Computed values

crystal, space group, theory, result
HgAgSBr, "P2/m, monoclinic", r2SCAN, magnetic moment 0.00 μB/formula unit
AlLaGe, "I4_1md, tetragonal", r2SCAN, magnetic moment per formula unit 0.00 μB